Computed values

According to r2SCAN meta-GGA, Rh2Cm2O7 [Fd-3m, cubic] has an interband contribution to ε_2 at 0.5 eV of 22, an interband contribution to ε_2 at 0.75 eV of 11, an interband contribution to ε_2 at 1 eV of 5.0, an interband contribution to ε_2 at 1.25 eV of 2.9, an interband contribution to ε_2 at 1.5 eV of 2.1 and an interband contribution to ε_2 at 2 eV of 0.71.
According to r²SCAN+rVV10 and r²SCAN, Se4Sn3Sr [Pm, monoclinic] has a stiffness matrix element C46 of 0.1 GPa.
According to r²SCAN with spin–orbit coupling, O28S8Sr2Ti [P2_1/c, monoclinic] has a spin-orbit-induced spin splitting in the valence band of 0.00 meV, a linear spin-splitting coefficient for holes of 0.00 eV Å, a conduction band spin-splitting energy of 0.00 meV and a SOC-induced spin-splitting parameter α (conduction band) of 0.00 eV Å.
At the r²SCAN+U level, Co2V2O7 [P21/c] shows a m_h* (∥ a) of 3.5 m0 and a hole effective mass along the b axis of 24 m0.
At the DFT (PBEsol) level, Li2MgS4Sn [P2/m, monoclinic] (constrained to the Li2MgSnSe4 lattice) shows a calculated minimum direct band gap of 0.828 eV.
At the HISS level, Ge_Ga (site 1 of 3) in Ca4Ga3Mg [P4/mmm, tetragonal] (1 out of 12) shows a N(E) within ~0.4 eV of E_F of 0.354 states/eV per atom.
According to r2SCAN meta-GGA, CaLaY [I4mm, tetragonal] has a DOS(E_F) of 1.01 per eV per atom.
At the r2SCAN meta-GGA level, AsHfNb [Pnma, orthorhombic] shows a compression modulus of 172 GPa.